Ge1 Nd1 Rh1 (No. 62) by r2SCAN meta-GGA => ε2 at 3 eV excluding the intraband (Drude) term 14, ε2 at 5 eV excluding the intraband (Drude) term 10
In4 Ni1 Pd1 Sr2 (No. 38) by r2SCAN meta-GGA => real part of the dielectric function at 633 nm -1.1, Im(ε) at 633 nm 15
Cr1 Ga1 Ir1 Ti1 (No. 216) by r²SCAN with spin–orbit coupling => anisotropy constant K 1.16 MJ/m³, MCA energy 0.41 meV per magnetic atom
C4H7N3O (No. 14) by r²SCAN+rVV10 => 2p orbital population per C atom (occupied states) 2.7, carbon 2p band centre (filled states only, valence band top at zero) -4.99 eV, 1s orbital population per H atom (occupied states) 0.7, hydrogen 1s band centre (filled states only, valence band top at zero) -5.53 eV, 2p orbital population per O atom (occupied states) 4.8, oxygen 2p band centre (filled states only, valence band top at zero) -2.83 eV